Simulation summary

With hybrid DFT (HSE06), we obtain for La(Sn) in a-ZnSnO3 (mean over sites) (remark: this method missed its lab check; a learned potential made the glass; often inside a band) a vertical transition level (0 → -1) relative to the valence band maximum of 2.47 eV and a vertical trap depth below the conduction band edge for q = 0 → -1 of 0.00 eV.